Simulation summary

| compound | space group | system | method | remark | result |
|---|---|---|---|---|---|
| CaF2 | Fm-3m | complex formed by O substituting for F and a F interstitial (O_F–F_i) | r2SCAN | the host may rearrange around O_F(+1) | binding energy (positive if they attract) (O_F(+1) + F_i(-1) → O_F–F_i(0)) 1.88 eV |
| α-Al2O3 | R-3c | complex formed by Ge substituting for Al and Mg substituting for Al (Ge_Al–Mg_Al) | r2SCAN | some electrons of Ge_Al–Mg_Al(-3) may be the host's own | binding energy (positive if they attract) (Ge_Al(-2) + Mg_Al(-1) → Ge_Al–Mg_Al(-3)) -0.64 eV |